formula & symmetry & case & expt. & method & remark & result \\
\hline
bixbyite In2O3 & Ia-3 & Si on In's site next to a vacancy of In & - & PBE0 & the host may rearrange around Si_In–v_In(+3); v_In(+2) can rearrange into a lower defect; the host may rearrange around v_In(+2) & binding energy E$_{b}$ for $\mathrm{Si_{In}}^{+}$ + $\mathrm{V_{In}}^{2+}$ -> ($\mathrm{Si_{In}}$-$\mathrm{V_{In}}$)$^{3+}$ (positive = bound) 0.83 eV \\
α-tin(110) & Fd-3m, No. 227 & Sn termination above Sn & - & r²SCAN & - & directionally averaged tensile surface stress 0.4 N/m \\
Ag$_{4}$HfTe$_{4}$ & I-42m, No. 121 & - & - & r2SCAN+rVV10 & - & m$_{e}$* (∥ ab) 0.59 m_0; m$_{e}$*[001] 1.4 m_0 \\
Sr2Mg6IrPt & Fm-3m & - & - & r²SCAN & - & L* value 75; color coordinate a* 0.00; b* value -4; CIELAB chroma C* 4 \\
largely disordered PtZr on amorphous HfSiO$_{4}$ & - & - & - & r2SCAN with HSE06 band edges & a learned potential made the glass; doubtful & hole injection barrier 4.836 eV \\
ThCr2Si2-type SrPd2Sb2 & I4/mmm & (103) surface & - & r2SCAN+rVV10 & - & E$_{vac}$ − E$_{F}$ 3.93 eV \\
iron(III) phosphite (Fe$_{2}$(HPO$_{3}$)$_{3}$) & P6$_{3}$/m, No. 176 & calculated at 600 K & - & r2SCAN+U & - & phonon frequency below which 50% of the heat is carried 53 cm-1 \\
A15 Cr$_{3}$Ir & - & - & - & r²SCAN & - & elastic constant C$_{11}$ 350 GPa; elastic constant C$_{12}$ 78.9 GPa; elastic constant C$_{44}$ 91.1 GPa \\
InMgY & P-62m, No. 189 & - & - & r2SCAN with spin–orbit coupling & The undoped crystal's own electrons and holes change the coefficient by 10 μV/K or more up to 10²⁰ per cm³ at 300 K, up to 10²¹ at 600 K and up to 10²¹ at 900 K, and the second set's often at heavier doping and lower temperature too. Those values, of which some even have their sign reversed, hang on the overlap, and on giving electrons and holes the same relaxation time. r2SCAN can close a real gap. HSE06 gives these bands no gap & Seebeck coefficient S$_{a}$ of the undoped material at 300 K -2 uV/K; Seebeck coefficient S$_{a}$ of the undoped material at 600 K -10 uV/K; Seebeck coefficient S$_{a}$ of the undoped material at 900 K -15 uV/K; c-axis Seebeck coefficient α$_{c}$ (undoped, T = 300 K) -22 uV/K; c-axis Seebeck coefficient α$_{c}$ (undoped, T = 600 K) -35 uV/K; c-axis Seebeck coefficient α$_{c}$ (undoped, T = 900 K) -31 uV/K \\
CsNa$_{2}$NbO$_{4}$ & I-42m, No. 121 & - & - & LDA & - & electron band mass 0.61 m_0 \\
Ca3Mg2Cu2P4 & P-3m1 & - & - & r²SCAN & - & r2SCAN band gap without spin-orbit coupling 0.55 eV \\
ordered Mg$_{0.6}$Zn$_{0.4}$O & Immm, No. 71 & - & - & PBEsol & without LO-TO splitting & maximum zone-center phonon frequency (no LO-TO splitting) 581 cm-1 \\
V3W5 & Im-3m & -1.5% biaxial strain in the (110) plane & - & PET-OMat-S (machine-learned potential) & - & lowest zone-centre optic mode frequency (negative when imaginary) 140.2 cm-1 \\
TlSe-type In$_{0.5}$Ga$_{0.5}$Se & - & electrons in the conduction band & - & HSE06 with spin–orbit coupling & - & highest power factor normalised by the relaxation time at 300 K 2.6 ×10¹⁰ W/(m K² s); highest power factor normalised by the relaxation time at 600 K 9.6 ×10¹⁰ W/(m K² s); highest power factor normalised by the relaxation time at 900 K 19 ×10¹⁰ W/(m K² s) \\
bixbyite yttrium oxide & - & Si dopant on an Y site paired with a Si dopant on an Y site & - & HSE06 & - & binding energy E$_{b}$ for $\mathrm{Si_{Y}}^{+}$ + $\mathrm{Si_{Y}}^{2+}$ -> ($\mathrm{Si_{Y}}$-$\mathrm{Si_{Y}}$)$^{3+}$ (positive = bound) 0.55 eV; binding energy E$_{b}$ for $\mathrm{Si_{Y}}^{+}$ + $\mathrm{Si_{Y}}^{+}$ -> ($\mathrm{Si_{Y}}$-$\mathrm{Si_{Y}}$)$^{2+}$ (positive = bound) 0.68 eV \\
KH2PO4 & P21/c & - & KH2PO4 (tetragonal, I-42d): bulk modulus = 27 GPa (298 K, Reuss value from single-crystal elastic constants) & r²SCAN & - & bulk modulus B 26 GPa \\
Bi$_{2}$MgSn & I-42d, No. 122 & - & - & PET-OMAD-S (machine-learned potential) & - & V/N 37.3 Å3/atom \\
ordered Cd$_{0.5}$Zn$_{0.5}$Te & Aem2, No. 39 & - & - & HSE06 & - & crystallographic density D$_{x}$ 5.618 g/cm³; mean nearest-neighbor separation 2.705 angstrom; a-axis lattice constant 9.002 angstrom; length of lattice vector b 8.978 angstrom; unit-cell edge length c 12.67 angstrom \\
Ni$_{5}$PdSbTe$_{2}$ & I4mm, No. 107 & - & - & r²SCAN & - & elastic constant C$_{11}$ 168 GPa; elastic constant C$_{12}$ 60.1 GPa; elastic constant C$_{13}$ 95.8 GPa; elastic constant C$_{33}$ 152 GPa; elastic constant C$_{44}$ 37.0 GPa; elastic constant C$_{66}$ 25.2 GPa \\
ordered Ge$_{0.5}$Si$_{0.5}$O$_{2}$ & P3$_{1}$21, No. 152 & electrons in the conduction band & - & r2SCAN with spin–orbit coupling & - & thermoelectric power at 900 K and a carrier density of 1e+18 cm⁻³ -544 uV/K; thermoelectric power at 900 K and a carrier density of 1e+19 cm⁻³ -348 uV/K; thermoelectric power at 900 K and a carrier density of 1e+20 cm⁻³ -164 uV/K \\
CoMnP & Pnma, No. 62 & - & - & r²SCAN & - & elastic constant C$_{11}$ 286 GPa; elastic constant C$_{12}$ 101 GPa; elastic constant C$_{13}$ 100 GPa; elastic constant C$_{22}$ 282 GPa; elastic constant C$_{23}$ 111 GPa; elastic constant C$_{33}$ 368 GPa \\
ordered Cs$_{2}$S$_{0.5}$Se$_{0.5}$ & R-3m, No. 166 & - & - & r²SCAN & - & electron band mass 0.35 m_0 \\
Fe$_{2}$GaNi inverse Heusler alloy(100) & - & FeGa termination above FeNi & - & r²SCAN & - & E$_{vac}$ − E$_{F}$ 4.04 eV \\
BiAsO4 & P21/c & - & - & r2SCAN+rVV10 & - & bulk modulus B 100 GPa \\